First-principles data

[r2SCAN+rVV10] monoclinic fluorosulfuryl azide (N3SO2F) (Cc): unit cell volume (28 atoms) = 380.8 Å³
[r2SCAN meta-GGA] monoclinic gallium(III) sulfide: cell volume V (20 atoms) = 440.0 Å³
[r2SCAN+U] monoclinic Cr2O5V (C2/c): cell volume V (Z = 4) = 320.6 Å³
[DFT-LDA] iridium (Ir): unit cell volume (4 atoms) = 55.33 Å³, volume per atom = 13.83 Å³
[rev-vdW-DF2] hexagonal PtS4W (P-6m2): unit cell volume = 112.2 Å³, number of atoms in the cell = 6
[DFT (PBEsol)] rhombohedral BiSbSnZn (R3m): cell volume (hexagonal axes) = 389.6 Å³, number of formula units Z = 3
[rVV10] trigonal Se5Sn3Te3V (P3m1): cell volume V (Z = 1) = 334.1 Å³, volume per atom = 27.84 Å³
[DFT (PBE)] LaY2ScO6 (Cm): cell volume V = 284.1 Å³, number of atoms in the cell = 20, volume per atom = 14.21 Å³
[DFT (PBEsol)] trigonal Al2B2CrNb3 (P3m1): unit-cell volume = 112.9 Å³, number of atoms in the cell = 8
[r2SCAN meta-GGA] orthorhombic GeLa2N4Sr (Cmcm): unit cell volume (32 atoms) = 550.4 Å³
[MACE-MPA-0 (machine-learned potential)] Fe2Co3Pt2Ni (Pmm2): unit cell volume = 100.3 Å³, number of atoms in the cell = 8, volume per atom = 12.54 Å³
[EAM (force field)] Ag2Cu2Pd (Amm2): volume of the unit cell (Z = 4) = 294.8 Å³
[PET-OMat-S (machine-learned potential)] Ni5Cu2Au2 (Immm): cell volume (Z = 2) = 226.6 Å³, volume per atom = 12.59 Å³
[r2SCAN+rVV10] triclinic B2ReS4 (P-1): unit cell volume = 448.8 Å³, number of formula units Z = 4
[DFT-LDA] monoclinic KS4SiYb (P21): cell volume = 310.8 Å³, number of formula units Z = 2
[r2SCAN meta-GGA] Hf5N6H2 (P-3m1): unit cell volume = 141.6 Å³, number of atoms in the cell = 13
[revPBE+D3] rock-salt vanadium nitride (Fm-3m): unit cell volume (Z = 4) = 66.88 Å³, volume per atom = 8.360 Å³
[r2SCAN+D3(BJ)] trigonal Pt4Se7Te (P3m1): conventional cell volume = 255.6 Å³, number of formula units Z = 1
[MACE-MPA-0+D3(BJ) (machine-learned potential)] tetragonal Al2O6SrZr (I-42m): unit cell volume (20 atoms) = 204.7 Å³
[r2SCAN meta-GGA] tetragonal germanium dioxide: unit cell volume (6 atoms) = 55.83 Å³
[r2SCAN meta-GGA] pyrite-type palladium diselenide: cell volume = 242.6 Å³, number of formula units Z = 4, volume per atom = 20.22 Å³
[HSE06 hybrid DFT] chalcopyrite silver gallium selenide: volume of the conventional unit cell (16 atoms) = 401.6 Å³
[DFT (PBEsol)] monoclinic CoNi3V2 (C2): conventional cell volume = 131.3 Å³, number of formula units Z = 2
[r2SCAN meta-GGA] tetragonal C5Ta4Ti (I4/mmm): unit-cell volume (Z = 2) = 218.8 Å³, volume per atom = 10.94 Å³